At the r2SCAN+U level, KUBr5 in C2/c shows a unit cell volume (Z = 4) of 1126 Å³.